DFT results

An Al-for-Mg substitution in InMgYS$_4$ in Imma, orthorhombic (at the chemical potential limit most favorable to the defect) was studied in r2SCAN with HSE06 band edges (remark: further charges may be stable), where its formation energy with Fermi level in mid gap equals -0.50 eV. A P monovacancy in red zinc diphosphide (8b site (0.01, 0.02, 0.37), under growth conditions most favorable to the defect) was studied in r2SCAN with HSE06 band edges, where its formation energy with Fermi level in mid gap equals 2.41 eV. Within r2SCAN with HSE06 band edges, a Cl-for-O substitution in neodymium(III) iodate (Nd(IO$_3$)$_3$) in P2$_1$/c, monoclinic (4e site (0.33, 0.59, 0.88), in equilibrium with the decomposition products of the host) (remark: further charges may be stable) is found to have a formation energy with Fermi level in mid gap of 2.51 eV. Se vacancy in Mg6Se5S in C2/m (site 4g at 0 0.33 0, in the growth that favours it most) was studied in r2SCAN with HSE06 band edges (remark: further charges may be stable), where its formation energy with Fermi level in mid gap equals -0.05 eV. Within r2SCAN with HSE06 band edges, Al on Cd's site in CdAl4As4Se in R3m (in the growth that favours it most) is found to have a formation energy with Fermi level in mid gap of 0.07 eV. Within r2SCAN+rVV10 with HSE06 band edges, an I-for-Te substitution in dibismuth tritelluride (Bi$_2$Te$_3$) in C2/m, monoclinic (4i, frac. coords. 0.43 0 0.14, growth conditions minimizing the defect's E$_{form}$) is found to have a formation energy with Fermi level in mid gap of 0.58 eV. Within r2SCAN+rVV10 with HSE06 band edges, a Sn-for-In substitution in indium monophosphide (InP) (at the chemical potential limit most favorable to the defect) (remark: further charges may be stable) is found to have a formation energy with Fermi level in mid gap of -0.06 eV. A Cl-for-O substitution in anhydrite (anhydrous calcium sulfate) (at (0.17, 0.51, 0.25), Wyckoff 8g, synthesis conditions most conducive to this defect) was studied in r2SCAN with HSE06 band edges, where its formation energy with Fermi level in mid gap equals 2.72 eV. Interstitial H in Zn$_2$TeS in Cm, monoclinic (at the chemical potential limit most favorable to the defect) was studied in r2SCAN with HSE06 band edges, where its formation energy with Fermi level in mid gap equals 2.13 eV. Within r2SCAN+rVV10 with HSE06 band edges, a Fe-for-Mg substitution in Mg$_3$Se$_2$S in Cc, monoclinic (Wyckoff 4a (0.0, 0.24, 0.51), at the chemical potential limit that most favors the defect) is found to have a formation energy with Fermi level in mid gap of 0.44 eV. Within r2SCAN+rVV10 with HSE06 band edges, S vacancy in Mg4Te3S in Pmn21 (in the growth that favours it most) (remark: further charges may be stable) is found to have a formation energy with Fermi level in mid gap of 1.21 eV. An Al-for-Ge substitution in InCuGeSe$_4$ in I$\bar{4}$, tetragonal (at the chemical potential limit most favorable to the defect) was studied in r2SCAN+rVV10 with HSE06 band edges, where its formation energy with Fermi level in mid gap equals 0.09 eV. Within r2SCAN+rVV10 with HSE06 band edges, a native P interstitial in Mg$_2$BaP$_2$ in P$\bar{3}$m1, trigonal (at the chemical potential limit most favorable to the defect) (remark: further charges may be stable) is found to have a formation energy with Fermi level in mid gap of 2.30 eV. Within r2SCAN+rVV10 with HSE06 band edges, interstitial H in Ba2P2S6 in P21/c (in the growth that favours it most) is found to have a formation energy with Fermi level in mid gap of 1.87 eV. A N-for-Se substitution in AlInAg$_2$Se$_4$ in I$\bar{4}$, tetragonal (at the chemical potential limit most favorable to the defect) was studied in r2SCAN+rVV10 with HSE06 band edges, where its formation energy with Fermi level in mid gap equals 2.89 eV. A Mg-for-Sc substitution in In$_3$Sc$_2$YSe$_6$ in C2/m, monoclinic (at the chemical potential limit most favorable to the defect) was studied in r2SCAN+rVV10 with HSE06 band edges, where its formation energy with Fermi level in mid gap equals -0.20 eV. Within r2SCAN with HSE06 band edges, a Cr-for-Ge substitution in Cd$_2$GeSiP$_4$ in I$\bar{4}$, tetragonal (at the chemical potential limit most favorable to the defect) is found to have a formation energy with Fermi level in mid gap of 1.21 eV. Within r2SCAN with HSE06 band edges, a N-for-S substitution in IrSiS in P2$_1$/c, monoclinic (at the chemical potential limit most favorable to the defect) is found to have a formation energy with Fermi level in mid gap of 3.52 eV. Within r2SCAN with HSE06 band edges, a Ba monovacancy in barium aluminum niobate (Ba$_2$AlNbO$_6$) in Fm$\bar{3}$m, cubic (at the chemical potential limit most favorable to the defect) (remark: further charges may be stable) is found to have a formation energy with Fermi level in mid gap of 1.72 eV. An O monovacancy in C-type scandium sesquioxide (at the chemical potential limit most favorable to the defect) was studied in r2SCAN with HSE06 band edges, where its formation energy with Fermi level in mid gap equals -1.12 eV. Within r2SCAN with HSE06 band edges, a Sb-for-Sn substitution in cubic dimagnesium stannide (at the chemical potential limit most favorable to the defect) is found to have a formation energy with Fermi level in mid gap of 0.02 eV. A native S interstitial in In$_2$Se$_2$S in I4$_1$md, tetragonal (at the chemical potential limit most favorable to the defect) was studied in r2SCAN+rVV10 with HSE06 band edges, where its formation energy with Fermi level in mid gap equals 0.51 eV. Within r2SCAN with HSE06 band edges, antisite Mg on the Al sublattice in TiAl$_2$MgO$_6$ in R3, rhombohedral (Wyckoff 3a (0, 0, 0.71), at the chemical potential limit that most favors the defect) (remark: further charges may be stable) is found to have a formation energy with Fermi level in mid gap of 0.37 eV. Within r2SCAN with HSE06 band edges, interstitial H in germanium (Ge) (at the chemical potential limit most favorable to the defect) is found to have a formation energy with Fermi level in mid gap of 2.27 eV. A vanadium-for-Cu substitution in Ga$_2$Cu$_2$TeS$_3$ in C2, monoclinic (at the chemical potential limit most favorable to the defect) was studied in r2SCAN with HSE06 band edges, where its formation energy with Fermi level in mid gap equals 1.35 eV. Within r2SCAN with HSE06 band edges, a C-for-O substitution in dilithium peroxide (Li$_2$O$_2$) in P$\bar{6}$2m, hexagonal (Wyckoff site 4h, x = 1/3, y = 2/3, z = 0.19, in equilibrium with the competing phases the host would decompose into) (remark: further charges may be stable) is found to have a formation energy with Fermi level in mid gap of 5.58 eV. Within r2SCAN with HSE06 band edges, a Dy-for-Na substitution in PbNaB$_5$O$_9$ in P2$_1$/c, monoclinic (at the chemical potential limit most favorable to the defect) (remark: further charges may be stable) is found to have a formation energy with Fermi level in mid gap of 1.28 eV. Within r2SCAN with HSE06 band edges, interstitial Ho in Li3HoSb2 in P-3m1 (in the growth that favours it most) is found to have a formation energy with Fermi level in mid gap of 1.73 eV. An O-for-As substitution in Al$_2$InAs$_3$ in Cc, monoclinic (Wyckoff 4a (0.14, 0.09, 0.39), at the chemical potential limit that most favors the defect) was studied in r2SCAN+rVV10 with HSE06 band edges, where its formation energy with Fermi level in mid gap equals 2.51 eV. Antisite S on the Se sublattice in HfBa$_2$Se$_2$S$_2$ in I4/mmm, tetragonal (at the chemical potential limit most favorable to the defect) was studied in r2SCAN+rVV10 with HSE06 band edges (remark: further charges may be stable), where its formation energy with Fermi level in mid gap equals -0.06 eV. Interstitial O in SnGeO4 in Cmmm (in the growth that favours it most) was studied in r2SCAN with HSE06 band edges (remark: further charges may be stable), where its formation energy with Fermi level in mid gap equals 3.38 eV. An O-for-S substitution in anorpiment (arsenious sulfide) in P$\bar{1}$, triclinic (2i, frac. coords. 0.24 0.38 0.25, growth conditions minimizing the defect's E$_{form}$) was studied in r2SCAN+rVV10 with HSE06 band edges, where its formation energy with Fermi level in mid gap equals 0.29 eV.